Simulation summary

Formula & Space group & Theory & Elastic constant C$_{12}$ [GPa] & Elastic constant C$_{44}$ [GPa] & Largest local spin magnetic moment μ$_{spin}$ [Bohr magnetons] & VRH Poisson's ratio \\
\hline
LiFe$_{2}$Si & No. 225 & PBEsol & 158.6 & 129.3 & 1.208 & 0.330 \\